Crystal & Space group & Case & Theory & Remark & Result \\
\hline
In$_{2}$Se$_{3}$(10-10) (P6$_{1}$) deposited on BaSnO$_{3}$(110) (Pm-3m) & - & - & r²SCAN+rVV10 with HSE06 band edges & - & valence band lineup (film measured from the substrate) 1.81 eV; conduction band lineup (film measured from the substrate) 1.09 eV \\
Ni$_{4}$PdSe$_{8}$ & C2/m, #12 & - & r2SCAN & - & bulk modulus B$_{0}$ 58 GPa \\
Tb3Pt2Cd3 & P-62m & - & r2SCAN & - & mass density 10.85 g/cm³; decomposition energy (negative if stable) -11 meV atom⁻¹; D(E$_{F}$) 0.59 per eV per atom \\
YBi$_{2}$O$_{4}$F & P4/mmm, #123 & - & r2SCAN & - & zz component of the Y electric-field-gradient tensor in its principal axis system -3.59 ×10²¹ V/m²; electric field gradient asymmetry η at the yttrium nucleus 0.00; zz component of the Bi electric-field-gradient tensor in its principal axis system -32.5 ×10²¹ V/m²; electric field gradient asymmetry η at the bismuth nucleus 0.00; Bi quadrupolar coupling constant C$_{Q}$ (absolute value) 332 MHz; highest Bi NQR frequency 55.3 MHz \\
Sc$_{2}$Ti$_{2}$CrAl$_{3}$ & I-4m2, #119 & - & PET-OMat-S (machine-learned potential) & - & single-crystal elastic constant C44 54.95 GPa; Hill-averaged Poisson ratio 0.316; aggregate compressional wave velocity V$_{P}$ 6.278 km/s; transverse sound velocity v$_{t}$ of the polycrystalline aggregate 3.258 km/s; Debye temperature from elastic constants 422.3 K \\
CuGaSeS & I2$_{1}$2$_{1}$2$_{1}$, #24 & - & r2SCAN & - & root-mean-square displacement of selenium atoms along a at 298 K 0.089 Å; RMS atomic displacement (Se, b axis, 298 K) 0.094 Å; square root of the c-axis mean-square displacement (MSD) of Se at 298 K 0.091 Å; root-mean-square displacement of sulfur atoms along a at 298 K 0.091 Å; RMS atomic displacement (S, b axis, 298 K) 0.091 Å; square root of the c-axis mean-square displacement (MSD) of S at 298 K 0.093 Å \\
CaYZn$_{10}$ & Pmmm, #47 & - & r2SCAN & - & unscreened Drude ħω_p 5.26 eV; smallest eigenvalue of the unscreened plasma frequency tensor 4.39 eV; lowest plasmon excitation energy 11.55 eV; solar energy absorption of an opaque layer 37 %; daylight transmission at 10 nm thickness 19 %; width of the hyperbolic region 0.00 eV \\
Ba$_{2}$Fe$_{2}$OSe$_{2}$F$_{2}$ & I4/mmm, #139 & temp. 300 K & r2SCAN & - & cubic-to-harmonic force ratio in percent at classical thermal displacements 21; 100 × τ$_{4ph}$⁻¹/τ$_{total}$⁻¹ for heat-carrying modes 15; wave-like tunneling share of κ$_{L}$ in percent 7 \\
monoclinic Cl2FTb & #15 & - & r2SCAN & - & single-axis rms displacement u$_{rms}$ (Tb, 298 K) 0.084 Å; single-axis rms displacement u$_{rms}$ (Cl, 298 K) 0.113 Å; single-axis rms displacement u$_{rms}$ (F, 298 K) 0.124 Å \\
In$_{2}$Al$_{3}$GaP$_{4}$As$_{2}$ & C2, #5 & - & HSE06 & - & bulk modulus B$_{0}$ 78 GPa \\
Ba2Ni & P63mc & - & r²SCAN+rVV10 & - & zz component of the Ni electric-field-gradient tensor in its principal axis system -0.20 ×10²¹ V/m²; electric field gradient asymmetry η at the nickel nucleus 0.00; Ni quadrupolar coupling constant C$_{Q}$ (absolute value) 0.790 MHz; highest Ni NQR frequency 0.395 MHz \\
Sc3InN2 & P63/mmc & - & r2SCAN & - & a-axis plasma energy 5.0 eV; plasma energy along the c axis 1.2 eV \\
ZnSc3InGa4TiO15 & C2 & (100) surface & r2SCAN & - & H$_{2}$O adsorption energy -0.71 eV \\
LiScTe$_{2}$ & R-3m, #166 & - & PET-MAD-S 1.6 (machine-learned potential) & - & polycrystalline shear modulus in the Voigt-Reuss-Hill approximation 22.08 GPa; E$_{VRH}$ 55.59 GPa; single-crystal elastic constant C11 78.09 GPa; single-crystal elastic constant C12 22.86 GPa; single-crystal elastic constant C13 22.08 GPa; single-crystal elastic constant C33 58.76 GPa \\
Fr$_{3}$CrH$_{6}$ & Fm-3m, #225 & - & HSE06 & - & theoretical smallest direct band-gap energy E$_{g}$,dir 4.11 eV; theoretical E$_{gap}$ with SO coupling 4.11 eV \\
pseudobrookite Ga$_{2}$TiO$_{5}$ & - & - & r²SCAN+rVV10 with independent particles and HSE06's gap & - & Abbe number (ν$_{d}$) 30.6; polarization-dependent absorption edge shift 0.06 eV; high-frequency dielectric constant ε$_{∞}$ in the independent-particle approximation 4.03; photovoltaic efficiency limit for an absorber thickness of 500 nm 0.0 %; absorption coefficient at 589 nm 0.00 per μm \\
CsAgCdO2 & Cmme & - & r2SCAN & - & average Bader volume of Cs 35.7 Å3; average Bader volume of Ag 21.1 Å3; average Bader volume of Cd 16.0 Å3; average Bader volume of O 16.6 Å3 \\
chalcopyrite InAlAs$_{2}$ & - & Al$_{i}$ & HSE06 & - & E(+3/+2) - E$_{VBM}$ 0.73 eV; E$_{CBM}$ - E(+3/+2) 0.91 eV; E(+1/0) - E$_{VBM}$ 1.64 eV; E$_{CBM}$ - E(+1/0) 0.00 eV \\
Tl$_{2}$CN$_{2}$ & P-1, #2 & - & r²SCAN+rVV10 & without LO-TO splitting & highest Γ-point phonon frequency 1950 cm^-1 \\
Mg$_{2}$CdZn$_{2}$Se$_{5}$ & Imm2, #44 & temp. 300 K & r²SCAN+rVV10 & - & cutoff frequency for 50% of the phonon heat transport in 100 nm grains 52 cm^-1; cutoff frequency for 90% of the phonon heat transport in 100 nm grains 115 cm^-1 \\
C$_{6}$H$_{4}$CdN$_{4}$S$_{2}$ & P2$_{1}$/m, #11 & valence-band holes & HSE06 with spin–orbit coupling & - & thermopower S with 1e+18 carriers/cm³ at 600 K 737 uV/K; thermopower S with 1e+19 carriers/cm³ at 600 K 539 uV/K; thermopower S with 1e+20 carriers/cm³ at 600 K 341 uV/K; thermopower S with 1e+21 carriers/cm³ at 600 K 148 uV/K \\
YCu2O4 & I41/a & - & r2SCAN & - & in-plane electron effective mass m*$_{ab}$ 1.3 m_e; effective mass of electrons along the crystallographic c axis 0.94 m_e \\
C$_{10}$H$_{16}$CoN$_{2}$O$_{4}$S$_{4}$ & P2$_{1}$/c, #14 & - & r²SCAN+rVV10 shifted to the HSE06 gap & - & principal refractive index at 589 nm (axis inclined 36° to c) 1.58; index of refraction at 44° to the a-axis for a wavelength of 589 nm 1.88; refractive index for 589 nm light polarised parallel to the b-axis 1.90 \\
BaIr$_{2}$Al$_{3}$ & Cmcm, #63 & - & r2SCAN & - & intensity reflection coefficient at 450 nm 44 %; intensity reflection coefficient at 550 nm 44 %; intensity reflection coefficient at 633 nm 51 %; intensity reflection coefficient at 650 nm 52 % \\